Calculated properties

Formula  Symmetry  System  Method  Remark  Result  experimental value
wurtzite gallium(III) nitride  P63mc  defect pair of germanium replacing gallium and tin replacing gallium (Ge_Ga–Sn_Ga)  HSE06  -  net spin moment (charge +2) 0 μB  -
BaSn(PO4)2  P-3  -  r2SCAN  -  strongest infrared line 1016 cm-1; strongest infrared line's intensity 4162 km/mol; total infrared intensity 8430 km/mol; highest polar longitudinal frequency 1179 cm-1  -
CdAsP  I212121  absolute temperature 600 K  r2SCAN  -  lattice thermal conductivity within one 100 nm grain (a) 2.0 W/(m K); lattice thermal conductivity within one 100 nm grain (b) 0.94 W/(m K); lattice thermal conductivity within one 100 nm grain (c) 1.2 W/(m K)  -
URh2Ge2  I4/mmm  -  r2SCAN  -  calculated band gap with spin-orbit coupling 0.00 eV  URh2Ge2 (phase not stated): band gap = 0 eV (a metal, no gap)
Au3Bi  P63/mmc  -  HSE06  -  calculated band gap with spin-orbit coupling 0.00 eV  -
SrGa2P2  P63/mmc  -  LDA  -  calculated band gap 0.00 eV  -
Zn4SnSiO8  P3m1  -  HSE06  -  volume 11.6 Å³/atom  -
LaRh6Sn3Si  P-6m2  -  r2SCAN  -  states at the Fermi level 0.47 per eV per atom  -
Y2Cr2C3  C2/m  under biaxial strain of +1% in the (001) plane  PET-OMat-S (machine-learned potential)  -  energy relative to the unstrained cell 2.192 meV/atom; mean in-plane stress, positive in tension 2.492 GPa  -
La3BiSe3  Pm-3m  -  HSE06  -  calculated least direct gap 0.86 eV; calculated band gap with spin-orbit coupling 0.35 eV  -
TaZn3  P-6m2  -  RPA@r2SCAN  -  formation energy 0.05 eV/atom  -
Ti2RuNiBi2  I-42d  -  SevenNet-0 (machine-learned potential)  -  volume 19.8 Å³/atom  -
Ca3YSb2  Immm  -  r2SCAN+rVV10  -  elastic constant (C44) 25.7 GPa; elastic constant (C55) 27.6 GPa; elastic constant (C66) 35.4 GPa  -
La2AgInSe5  Cmc21  -  r2SCAN+rVV10  -  energy above hull 31 meV/atom; cohesive energy 4.60 eV/atom; density 6.55 g/cm³  -
Nb2CrMn3Ru6  C2/m  -  BEEF-vdW  -  density of states within about 0.4 eV of the Fermi level 0.833 states/eV per atom; spin polarisation near the Fermi level 55.94 %; largest spin moment on one atom 3.221 μB  -
Y2Ir4InSn3  P-4m2  -  r2SCAN  -  mean Bader charge (Y) 1.85 e; mean Bader charge (Ir) -1.39 e; mean Bader charge (In) 0.53 e; mean Bader charge (Sn) 0.45 e  -
ThTeO5  C2/c  -  r2SCAN shifted to the HSE06 gap  -  refractive index at long wavelengths 1.91; electronic permittivity 3.65; refractive index at 589 nm 1.94; birefringence at long wavelengths 0.082; birefringence at 589 nm 0.091; Abbe number 39  -
(010)-oriented Sc4Bi3Te surface  Cmmm  -  r2SCAN  -  adsorption energy of whole N2 in r2SCAN -0.69 eV  -
SrCoWO6  C2  -  r2SCAN+U shifted to the HSE06 gap  -  refractive index at 589 nm (at 12° from c) 2.15; refractive index at 589 nm (at 12° from a) 2.42; refractive index at 589 nm (along b) 2.47  -
WC-type ruthenium monoboride  -  -  r2SCAN  -  density 9.24 g/cm³; energy above competing phases -58 meV/atom; cohesive energy 6.60 eV/atom; states at Fermi level 0.25 per eV per atom  -
LaCoIr  Imma  under 5 GPa  r2SCAN  -  longest distance from Ir to its first shell of neighbours 3.070 Å; change in volume -2.995 %  -
BN  -  S migration by the interstitial mechanism, hexagonal, charge -2  r2SCAN  this method missed its lab check  migration barrier (within the (0 0 1) plane) 0.91 eV  -
MnAlPb  Pnma  -  HSE06  -  magnetic moment 1.35 μB/atom  -
Sc6As4TeS  C2/m  -1% uniaxial strain along [001]  PET-MAD-S 1.6 (machine-learned potential)  -  volume 20.7 Å³/atom  -
lanthanum oxytelluride  I4/mmm  vacancy on the oxygen sublattice (V_O)  r2SCAN with HSE06 band edges  further charges may be stable  zero phonon line (electron capture at charge +2) 1.84 eV; relaxation energy (electron capture at charge +2) 0.62 eV; mean phonon energy (electron capture at charge +2) 33 meV; lower bound on the Huang Rhys factor (electron capture at charge +2) 18.7; classical barrier to nonradiative capture (electron capture at charge +2) 0.60 eV; emission peak if radiative (electron capture at charge +2) 1.22 eV  -
PbIn2CrF8  P-1  -  r2SCAN+U  -  magnetisation 0.25 T  -
amorphous Si32Se68  -  -  r2SCAN with HSE06's shift  a learned potential made the glass  refractive index at 1550 nm 2.076  -
NOBrF4  I4cm  under 1 GPa  DD-PBE0  -  calculated band gap 4.14 eV  -
(001)-oriented tetragonal BaNi2As2 surface  I4/mmm  top layer a half layer of Ba, then As  r2SCAN  -  outer atoms move out from slab middle (Ba) -0.41 Å  -
Tl3Mg2Cl7  Cmmm  -  r2SCAN+rVV10  -  electron mass (along a) 0.48 m_e; electron mass (along c) 0.59 m_e; electron mass (along b) 1.6 m_e  -
Ho3Cu3Sb4  I-43d  -  r2SCAN  -  volume 21.5 Å³/atom  -
Cu2Al2SeS3  C2  -  r2SCAN  -  calculated smallest direct gap 2.019 eV  -